Formula, Symmetry, Theory, Volume-specific absorption cross-section σ_abs/V of a small sphere in H₂O (400–700 nm) [μm²/μm³], Volume-specific absorption cross-section σ_abs/V of a small sphere in H₂O (700–1350 nm) [μm²/μm³]
Zr6CO, R32, DFT-r2SCAN, 16, 5.1
Mg3Ni4As4, Immm, DFT-r2SCAN, 14, 7.2
ZnAgCu₂, #63, DFT-r2SCAN, 26, 1.4
WNb₅, #65, DFT-r2SCAN, 12, 4.6